Computed values

| Compound | Symmetry | System | Functional | Remark | Result | measured |
|---|---|---|---|---|---|---|
| TiCuSb | I4/mmm, No. 139 | (001)-oriented surface, 6.7 Å thick | PET-MAD-S 1.6 (machine-learned potential) | - | surface energy 0.96 J/m2 | - |
| La2Pd3AgAl4 | P-4m2, No. 115 | - | r²SCAN | - | La 5d contribution to N(EF) in states per eV per La atom 1.12; La 4f contribution to N(EF) in states per eV per La atom 0.094; Pd 4d contribution to N(EF) in states per eV per Pd atom 0.23; Ag 4d contribution to N(EF) in states per eV per Ag atom 0.085; Al 3p contribution to N(EF) in states per eV per Al atom 0.77 | - |
| Y6MgIn | P4/mmm | - | r²SCAN | - | electric field gradient Vzz at Mg -0.30 ×10²¹ V/m²; asymmetry parameter η of the Mg EFG tensor 0.00; absolute value of the nuclear quadrupole coupling constant of magnesium 1.46 MHz; highest Mg NQR frequency 0.437 MHz; electric field gradient Vzz at In 0.86 ×10²¹ V/m²; asymmetry parameter η of the In EFG tensor 0.00 | - |
| melt-quenched amorphous hafnium titanium oxide (Ti/(Hf+Ti) = 0.29) | - | - | r²SCAN+rVV10 | a learned potential made the glass; this method failed its lab check; its conductivities tend to be low | thermal conductivity (Allen-Feldman, 300 K) 0.863 W/m·K; heat diffusivity at 300 K 0.334 mm²/s | - |
| LaO | I-43m, No. 217 | - | HSE06 | - | calculated bandgap energy 0.00 eV | LaO (NaCl type, Fm-3m): band gap 0 eV (metallic, no gap) |
| K4Cu3(HAsO4)2(AsO4)2 | P2_1/c, No. 14 | - | r²SCAN+U | - | net magnetic moment μ 0.00 Bohr magnetons per atom | - |
| Ti4Ru5Sn | P4/mmm, No. 123 | - | r²SCAN | - | formation energy per atom -0.71 eV atom⁻¹ | - |
| SO3 | P-421c | at 2 GPa | r²SCAN+D4 | - | calculated bandgap energy 6.27 eV | - |
| CsBiCuBr6 | P1, No. 1 | - | HSE06 | - | calculated Eg^dir 1.74 eV; calculated band-gap energy (incl. SOC) 1.51 eV | - |
| Zr2NbTe2 | I4/mmm, No. 139 | - | r²SCAN+rVV10 | - | mass density 7.20 g/cm3; energy relative to competing phases 96 meV atom⁻¹; E_coh 5.51 eV atom⁻¹; N(EF) 0.51 per eV per atom | - |
| TiCrNiAl | F-43m, No. 216 | -2.4% uniaxial deformation along [001] | HSE06 | - | maximum site-projected spin moment 3.755 μ_B; E(ε) − E(0) 2.727 meV atom⁻¹; uniaxial normal stress (compression negative) -2.655 GPa | - |
| Ba3SrCa2Te6 | C2/m, No. 12 | - | r²SCAN+rVV10 | - | ⟨q_Bader⟩(Ba) 1.40 e; ⟨q_Bader⟩(Sr) 1.48 e; ⟨q_Bader⟩(Ca) 1.50 e; ⟨q_Bader⟩(Te) -1.44 e | - |
| CH4N8O4 | Pc, No. 7 | - | r²SCAN+rVV10 | - | energy offset between the first and second valence bands 0.00 eV | - |
| MgZn2-type ScTc2 | - | - | r²SCAN | - | interband ε2 at 3 eV 20; interband ε2 at 5 eV 11 | - |
| BN | F-43m, No. 216 | nitrogen interstitial (N_i) | DD-RSH-CAM | - | (+1/0) donor level above the valence band 1.65 eV; donor ionization energy (+1/0) 4.91 eV; acceptor ionization energy (0/-1) 3.82 eV; (0/-1) acceptor level below the conduction band 2.74 eV | - |
| melt-quenched amorphous tin zinc indium oxide (Sn0.51Zn0.35In0.14O1.58) | - | - | r²SCAN+rVV10 | a learned potential made the glass; this method failed its lab check; its conductivities tend to be low | Allen–Feldman κ at 600 K 0.904 W/m·K | - |
| Lu5Y11O24 | P1, No. 1 | - | r²SCAN | - | index of refraction (polarization at polar angle 45° from z, azimuth 19° from x) 1.944; index of refraction (polarization at polar angle 66° from z, azimuth −97° from x) 1.945; index of refraction (polarization at polar angle 54° from z, azimuth 154° from x) 1.947 | - |
| Na2GeMoN4 | I-4 | -0.8% uniaxial strain along [001] | r²SCAN | - | E(ε) − E(0) 0.154 meV atom⁻¹; uniaxial normal stress (compression negative) -0.433 GPa | - |
| Er2Si2O7 | C2/m | at 600 K | r²SCAN | - | lattice thermal conductivity κL 4.0 W/m·K; lattice thermal conductivity without isotope scattering 4.0 W/m·K; phonon thermal conductivity for a grain size of 100 nm 3.0 W/m·K; thermal diffusivity of the lattice 1.4 mm²/s; constant-volume volumetric heat capacity ρc_v 2.88 MJ/(m³ K); mode-heat-capacity-weighted average anharmonic linewidth as a percentage of frequency 3.9 | - |
| KZnP | P6_3/mmc, No. 194 | - | r²SCAN | - | number of 3p electrons per potassium atom in filled states 6.0; K 3p-band center vs. VBM (occupied states) -14.55 eV; number of 3d electrons per zinc atom in filled states 10; Zn 3d-band center vs. VBM (occupied states) -7.10 eV; number of 3p electrons per phosphorus atom in filled states 4.8; P 3p-band center vs. VBM (occupied states) -2.14 eV | - |
| Ba3CaIrO6 | R-3c | - | r²SCAN shifted to the HSE06 gap | - | refractive index n (λ → ∞) 2.25; high-frequency dielectric constant ε∞ 5.04; index of refraction n for 589 nm light 1.79; long-wavelength birefringence 0.199; birefringence at a wavelength of 589 nm 0.326; absorption threshold for vertical transitions at α = 1 μm⁻¹ 1.53 eV | - |
| anatase TiO2 | I4_1/amd, No. 141 | interstitial gold atom (Au_i), Δμ at the growth limit of lowest defect ΔHf | r²SCAN with HSE06 band edges | further charges may be stable | charge-state +3 formation energy (EF at the VB maximum) -3.38 eV | - |
| Ag2TeBr6 | R-3, No. 148 | - | rVV10 | - | Voigt–Reuss–Hill shear modulus 8.14 GPa; E_VRH 21.70 GPa; C11 37.41 GPa; C12 19.18 GPa; C13 14.81 GPa | - |
| Sc6Zn5Si | Cmmm | (010) surface, 21.0 Å film | HISS | - | density of states within about 0.2 eV of the Fermi energy 0.592 states/eV per atom | - |